r²SCAN shifted to the HSE06 gap predicts that orthorhombic Cu2MgSe2 (Pnnm, No. 58) has a static refractive index n(0) of 2.88, an electronic dielectric constant of 8.30, a RI at 589 nm of 3.02, a long-wavelength refractive-index anisotropy of 0.019, a refractive-index anisotropy at 589 nm of 0.034 and a direct absorption onset at α = 1 μm⁻¹ of 1.18 eV. r²SCAN shifted to the HSE06 gap gives tetragonal MgC2 (magnesium acetylide) (P42/mnm, No. 136) a static refractive index n(0) of 2.01, an electronic dielectric constant of 4.05, a RI at 589 nm of 2.07, a long-wavelength refractive-index anisotropy of 0.205, a refractive-index anisotropy at 589 nm of 0.232 and an Abbe no. of 25. r²SCAN+U shifted to the HSE06 gap predicts that orthorhombic U(PO4)(OH) (Cmce, No. 64) has a static refractive index n(0) of 1.77, an electronic dielectric constant of 3.14, a RI at 589 nm of 1.80, a long-wavelength refractive-index anisotropy of 0.059, a refractive-index anisotropy at 589 nm of 0.063 and an Abbe no. of 40. r²SCAN shifted to the HSE06 gap gives triclinic CuRuO3F (P-1, No. 2) a static refractive index n(0) of 2.75, an electronic dielectric constant of 7.57, a RI at 589 nm of 3.25, a long-wavelength refractive-index anisotropy of 0.399, a refractive-index anisotropy at 589 nm of 0.587 and a direct absorption onset at α = 1 μm⁻¹ of 2.28 eV. r²SCAN shifted to the HSE06 gap predicts that orthorhombic Ca2ZnP2 (Cmc21, No. 36) has a static refractive index n(0) of 2.87, an electronic dielectric constant of 8.22, a RI at 589 nm of 3.33, a long-wavelength refractive-index anisotropy of 0.019, a refractive-index anisotropy at 589 nm of 0.076 and a direct absorption onset at α = 1 μm⁻¹ of 2.14 eV. r²SCAN+rVV10 shifted to the HSE06 gap predicts that Rb3Y2PuSe6 (C2/m) has a static refractive index n(0) of 2.13, an electronic dielectric constant of 4.54, a RI at 589 nm of 2.21, a long-wavelength refractive-index anisotropy of 0.112, a refractive-index anisotropy at 589 nm of 0.143 and a direct absorption onset at α = 1 μm⁻¹ of 3.03 eV. r²SCAN+rVV10 shifted to the HSE06 gap gives rhombohedral Ra2PI (R-3m, No. 166) a static refractive index n(0) of 2.31, an electronic dielectric constant of 5.35, a RI at 589 nm of 2.64, a long-wavelength refractive-index anisotropy of 0.007, a refractive-index anisotropy at 589 nm of 0.067 and a direct absorption onset at α = 1 μm⁻¹ of 1.97 eV. r²SCAN shifted to the HSE06 gap + SOC gives rhombohedral BaPb2(CO3)2F2 (R-3m, No. 166) a static refractive index n(0) of 1.93, an electronic dielectric constant of 3.73, a RI at 589 nm of 1.98, a long-wavelength refractive-index anisotropy of 0.194, a refractive-index anisotropy at 589 nm of 0.218 and an Abbe no. of 28. r²SCAN shifted to the HSE06 gap predicts that monoclinic K2SbF5 (potassium pentafluoroantimonate(III)) (P21/c, No. 14) has a static refractive index n(0) of 1.54, an electronic dielectric constant of 2.38, a RI at 589 nm of 1.56, a long-wavelength refractive-index anisotropy of 0.060, a refractive-index anisotropy at 589 nm of 0.067 and an Abbe no. of 42. r²SCAN+rVV10 shifted to the HSE06 gap predicts that orthorhombic GaSeF (Pnnm, No. 58) has a static refractive index n(0) of 2.18, an electronic dielectric constant of 4.77, a RI at 589 nm of 2.27, a long-wavelength refractive-index anisotropy of 0.254, a refractive-index anisotropy at 589 nm of 0.299 and an Abbe no. of 19. r²SCAN shifted to the HSE06 gap predicts that Ag3Zn2F8 (C2/m) has a static refractive index n(0) of 2.37, an electronic dielectric constant of 5.60, a RI at 589 nm of 1.59, a long-wavelength refractive-index anisotropy of 1.518, a refractive-index anisotropy at 589 nm of 0.422 and a direct absorption onset at α = 1 μm⁻¹ of 0.77 eV. r²SCAN shifted to the HSE06 gap + SOC gives monoclinic UB2O6 (uranyl metaborate) (C2/c, No. 15) a static refractive index n(0) of 1.75, an electronic dielectric constant of 3.07, a RI at 589 nm of 1.78, a long-wavelength refractive-index anisotropy of 0.098, a refractive-index anisotropy at 589 nm of 0.095 and an Abbe no. of 43.